DFT results

CaIr2P2 in P3221 was studied in DFT-r2SCAN, where its Ca-site V_zz equals -1.48 ×10²¹ V/m², its η of the EFG at Ca equals 0.62, its absolute value of the nuclear quadrupole coupling constant of calcium equals 1.46 MHz, its highest ν_NQR(Ca) equals 0.300 MHz, its P-site V_zz equals -3.52 ×10²¹ V/m² and its η of the EFG at P equals 0.37. BiRuO₄ in No. 15 was studied in DFT-r2SCAN, where its avg. Bader vol. (Bi) equals 17.8 Å^3, its avg. Bader vol. (Ru) equals 9.8 Å^3 and its avg. Bader vol. (O) equals 11.7 Å^3. Within DFT-r2SCAN, MnCoF6 in R-3 is found to have an electron effective mass of 4.35 m0. Within r2SCAN with HSE06 band edges, N on O's site in InAlO3 in P63/mmc (site 4f at 1/3 2/3 0.09) is found to have a zero-phonon line energy E_ZPL for capture of an electron by the defect with charge 0 of 2.13 eV, a structural relaxation energy after a defect of charge 0 captures an electron of 0.97 eV, an average phonon energy ⟨ħω⟩ for electron trapping at a defect of charge 0 of 65 meV, a lower bound on the electron–phonon coupling strength (Huang–Rhys S) for electron capture at defect charge 0 of 14.9, a classical electron capture barrier for charge state 0 of 0.35 eV and a luminescence peak if a centre of charge 0 captures an electron radiatively of 1.17 eV. Within r2SCAN+rVV10, Co(0001)/HfO₂(210) (polar orthorhombic hafnia type) (remark: this method failed a lab check: a work of adhesion's change between two substrates) is found to have a W_sep of 1.42 J m-2, a min(W_sep, 2γ_metal) of 1.42 J m-2 and a θ_c of 116 °. Within r2SCAN + SOC, HfTa₂Fe₃ in No. 123 is found to have a local orbital moment on Hf for spin quantisation along the c axis of -0.030 Bohr magnetons and an orbital moment μ_L of Ta for spins parallel to the a axis of -0.003 Bohr magnetons. Within r2SCAN+U, LiY2MoO6 in P21/c is found to have an E_hull of 35 meV atom⁻¹ and a density of 5.42 g/cm³. KTbS₂(10-14) on top of ZnGa₂O₄(100) was studied in r2SCAN+rVV10, where its shortest nearest-neighbour distance across the interface equals 2.15 angstrom. Within DFT-r2SCAN, SrY₅S₆ in No. 12 is found to have a C11 of 153 GPa, a C12 of 48.3 GPa, a C13 of 69.3 GPa, a C22 of 155 GPa, a C23 of 71.1 GPa and a C33 of 131 GPa. NaBaMoN₃ in No. 15 was studied in DFT-r2SCAN, where its effective mass of holes at an angle of 4° to [101] equals 0.87 m0, its effective mass of holes at an angle of 8° to [10−1] equals 1.1 m0 and its hole effective mass along [010] equals 11 m0. Within DFT-r2SCAN, ThPu₂N₄ in No. 63 is found to have a saturation magnetization of 0.87 T and a Fermi-level spin polarization of 100 %. Within DFT-r2SCAN, Ba₅In₂Sn₅ in No. 12 is found to have a barium 5d density of states at the Fermi energy per eV per barium atom of 0.13, an indium 5s density of states at the Fermi energy per eV per indium atom of 0.044, an indium 5p density of states at the Fermi energy per eV per indium atom of 0.060, a tin 5s density of states at the Fermi energy per eV per tin atom of 0.016 and a tin 5p density of states at the Fermi energy per eV per tin atom of 0.24. Rb₂ZrAs₂ in No. 72 was studied in r2SCAN+rVV10 shifted to the HSE06 gap, where its calculated excess of the optical onset over the energy gap equals 0.14 eV, its E_onset (direct absorption, α = 10/μm) equals 1.59 eV, its optical absorption coefficient for vertical transitions at a wavelength of 589 nm equals 15 per μm and its ideal PCE at 0.5 μm absorber thickness (direct transitions only) equals 29.3 %. The In_Cd defect in CdIn₂GeAs₄ in No. 121 was studied in r2SCAN+rVV10 with HSE06 band edges, where its donor level (1+/0) above E_v equals 0.46 eV and its donor level (1+/0) below E_c equals 0.00 eV. Within DFT-r2SCAN, ScTi₃Sn₂N₂ in No. 156 is found to have a shear modulus G of 84.6 GPa, a modulus of elasticity of 211 GPa, a Poisson's ratio ν of 0.25, a density of 6.28 g/cm³, a bulk modulus (K) of 138 GPa and a Ranganathan–Ostoja-Starzewski anisotropy index of 0.05. Within r2SCAN+rVV10, AlGaAs₂(100) [zincblende (110)] on top of CuGaO₂(01-12) is found to have a W_sep of 0.832 J m-2, a shortest nearest-neighbour distance across the interface of 1.84 angstrom and an interface dipole barrier of 0.394 eV. Within SOGGA, BaMgAu₂ in No. 166 is found to have a lowest zone-center optical phonon frequency (negative if imaginary) of 69.27 cm-1. Within DFT-r2SCAN, ScFe₆In₆ in No. 71 is found to have an E_form of -0.04 eV atom⁻¹. Within DFT-r2SCAN, Ta₃NbFe₄Co₄Ga₄ in No. 215 (at 4 GPa) is found to have a net magnetic moment μ of 0.25 Bohr magnetons per atom. wurtz-kesterite copper zinc silicon sulfide (+0.75% equibiaxial strain in (001)) was studied in DFT-r2SCAN, where its total (electronic + ionic) dielectric constant equals 8.8. Within DFT-r2SCAN, AsP₃O₉ in No. 9 is found to have a number of 4s electrons per arsenic atom in filled states of 1.7, an arsenic 4s band centre (filled states only, valence band top at zero) of -7.06 eV, a number of 4p electrons per arsenic atom in filled states of 1.4, an arsenic 4p band centre (filled states only, valence band top at zero) of -5.76 eV, a number of 3p electrons per phosphorus atom in filled states of 1.1 and a phosphorus 3p band centre (filled states only, valence band top at zero) of -6.49 eV. Within r2SCAN+U+rVV10, NaTiBr₄ in No. 10 is found to have an atomic volume of 28.3 Å^3/atom. A (0001) surface slab of NiCu₂Al₂ (thickness: approx. 10 Å, indexing: ordered cell, substitution: In for outermost Al) was studied in DFT (LDA), where its density of states N(E) averaged over approximately E_F ± 0.2 eV equals 0.594 states/eV per atom. KAgNb4P2S20 in P1 was studied in HSEsol, where its E_form equals -0.78 eV atom⁻¹. Within WC, CuY₂PSe₂ in No. 119 (remark: doubtful: it includes the strain energy of another functional's geometry) is found to have an E_form of -1.01 eV atom⁻¹. RbTlZrS3 in P21/m was studied in r2SCAN+rVV10, where its E_hull equals 0.0 meV atom⁻¹, its E_coh equals 4.53 eV atom⁻¹, its density equals 4.98 g/cm³ and its formation energy with SOC equals -1.439 eV atom⁻¹. Within r2SCAN+rVV10, Pt(111) on top of ferroelectric orthorhombic ZrO₂(110) (remark: this method failed a lab check: work of separation) is found to have a W_sep of 1.70 J m-2. Within r2SCAN + SOC, half-Heusler ScPdSb in No. 216 (remark: The undoped crystal's own electrons and holes change the coefficient by 10 μV/K or more up to 10¹⁸ per cm³ at 300 K, up to 10¹⁹ at 600 K and up to 10²⁰ at 900 K, and the second set's often at heavier doping and lower temperature too. Those values hang on the gap, and on giving electrons and holes the same relaxation time. HSE06 gives these bands a gap of 0.40 eV) is found to have an undoped Seebeck coefficient at 300 K in the density-of-states scattering model of 446 μV/K, an undoped Seebeck coefficient at 600 K in the density-of-states scattering model of 238 μV/K and an undoped Seebeck coefficient at 900 K in the density-of-states scattering model of 173 μV/K. Within DFT-r2SCAN, HoIn₃ in No. 221 (remark: metallic, and in good metals electrons carry most of the heat) is found to have a K/μ of 2.30, a v_l of 3.36 km s⁻¹, a transverse acoustic velocity of 1.76 km s⁻¹, a Debye-averaged speed of sound of 1.97 km s⁻¹, a Debye temperature of 203 K and a κ_ph,min of 0.46 W/m-K. Within DFT-HSE06, C₅H₃ClCuN₂O₂ in No. 57 is found to have a calculated smallest direct gap of 2.94 eV. Within DFT-HSE06, dysprosium phosphide (DyP) in No. 225 is found to have a carrier concentration n = p in the undoped material at 300 K of 2.3e+20 per cm³, a carrier concentration n = p in the undoped material at 600 K of 2.5e+20 per cm³ and a carrier concentration n = p in the undoped material at 900 K of 2.7e+20 per cm³. Within r2SCAN+rVV10, from the optical spectrum, La₃Mg₂P₂S₂ in No. 166 is found to have an ω_p,intra of 3.52 eV.